Computed values

Compound	Symmetry	Functional	Result
CuSn₄	P4/mmm, tetragonal	r²SCAN	convex hull distance ΔE_hull 129 meV atom⁻¹; cohesive energy 3.26 eV/atom; DOS(E_F) 0.48 per eV per atom; γ_bare 5.70 mJ/(mol K²); crystal density 7.19 g cm⁻³; ΔH_f (incl. SOC) 0.131 eV/atom
YMgAg₄	C2/m, monoclinic	r²SCAN	convex hull distance ΔE_hull 53 meV atom⁻¹; cohesive energy 3.08 eV/atom; DOS(E_F) 0.42 per eV per atom; γ_bare 5.88 mJ/(mol K²); crystal density 7.67 g cm⁻³
CaPtIn₂	Cmcm, orthorhombic	r²SCAN	convex hull distance ΔE_hull 0.0 meV atom⁻¹; cohesive energy 3.97 eV/atom; DOS(E_F) 0.40 per eV per atom; γ_bare 3.76 mJ/(mol K²); crystal density 8.51 g cm⁻³; ΔH_f (incl. SOC) -0.811 eV/atom
ordered ScTe₀.₅S₀.₅	R3m, rhombohedral	r²SCAN	convex hull distance ΔE_hull 41 meV atom⁻¹; cohesive energy 5.04 eV/atom; DOS(E_F) 0.12 per eV per atom; γ_bare 0.58 mJ/(mol K²); crystal density 4.91 g cm⁻³; ΔH_f (incl. SOC) -1.713 eV/atom
Zr₅Rh₃	P6₃/mcm, hexagonal	r²SCAN	convex hull distance ΔE_hull 19 meV atom⁻¹; cohesive energy 6.24 eV/atom; DOS(E_F) 0.84 per eV per atom; γ_bare 15.92 mJ/(mol K²); crystal density 8.26 g cm⁻³
Ba₅Ca₄	I4/mmm, tetragonal	r²SCAN	convex hull distance ΔE_hull 21 meV atom⁻¹; cohesive energy 2.04 eV/atom; DOS(E_F) 0.67 per eV per atom; γ_bare 14.22 mJ/(mol K²); crystal density 2.78 g cm⁻³
Ti2Sb	P4/nmm	r²SCAN	convex hull distance ΔE_hull 17 meV atom⁻¹; cohesive energy 4.51 eV/atom; DOS(E_F) 0.75 per eV per atom; γ_bare 5.28 mJ/(mol K²); crystal density 6.30 g cm⁻³; ΔH_f (incl. SOC) -0.533 eV/atom
Y₅PdIn₂	Pbam, orthorhombic	r²SCAN	convex hull distance ΔE_hull 40 meV atom⁻¹; cohesive energy 4.26 eV/atom; DOS(E_F) 0.72 per eV per atom; γ_bare 13.68 mJ/(mol K²); crystal density 5.90 g cm⁻³
Rh₃SnTe₅	P2/m, monoclinic	r²SCAN	convex hull distance ΔE_hull 5 meV atom⁻¹; cohesive energy 3.92 eV/atom; DOS(E_F) 0.37 per eV per atom; γ_bare 7.92 mJ/(mol K²); crystal density 8.32 g cm⁻³; ΔH_f (incl. SOC) -0.475 eV/atom
RhPdPt₂	P4/mmm, tetragonal	r²SCAN	convex hull distance ΔE_hull 34 meV atom⁻¹; cohesive energy 5.23 eV/atom; DOS(E_F) 1.35 per eV per atom; γ_bare 12.76 mJ/(mol K²); crystal density 16.75 g cm⁻³; ΔH_f (incl. SOC) -0.007 eV/atom
TiCuSn	I4/mmm, tetragonal	r²SCAN	convex hull distance ΔE_hull 71 meV atom⁻¹; cohesive energy 4.12 eV/atom; DOS(E_F) 0.40 per eV per atom; γ_bare 2.82 mJ/(mol K²); crystal density 7.39 g cm⁻³; ΔH_f (incl. SOC) -0.175 eV/atom
Ta₆RhPt	Pm3̄, cubic	r²SCAN	convex hull distance ΔE_hull 0.0 meV atom⁻¹; cohesive energy 7.77 eV/atom; DOS(E_F) 0.73 per eV per atom; γ_bare 13.76 mJ/(mol K²); crystal density 16.82 g cm⁻³; ΔH_f (incl. SOC) -0.426 eV/atom